Computed values

SrCaCuGa (space group Amm2)
functional: r2SCAN
width of hyperbolic range: 0.00 eV
mean interband ε2 from 800 to 2500 nm: 21

Sr3Rh2Zn9 (space group No. 71)
functional: r2SCAN
width of hyperbolic range: 0.00 eV
mean interband ε2 from 800 to 2500 nm: 41

Y6Ir5Cu (space group Immm)
functional: r2SCAN
width of hyperbolic range: 0.00 eV
mean interband ε2 from 800 to 2500 nm: 49

CuZr6N4 (space group Cmcm)
functional: r2SCAN
width of hyperbolic range: 0.00 eV
mean interband ε2 from 800 to 2500 nm: 37

La4IrIn3 (space group No. 123)
functional: r2SCAN
width of hyperbolic range: 0.00 eV
mean interband ε2 from 800 to 2500 nm: 36

Co5Si (space group No. 123)
functional: r2SCAN
width of hyperbolic range: 0.00 eV
mean interband ε2 from 800 to 2500 nm: 41

LaScAu4In2 (space group No. 166)
functional: r2SCAN
width of hyperbolic range: 0.00 eV
mean interband ε2 from 800 to 2500 nm: 46

BaAcAg4 (space group No. 191)
functional: r2SCAN
width of hyperbolic range: 0.00 eV
mean interband ε2 from 800 to 2500 nm: 30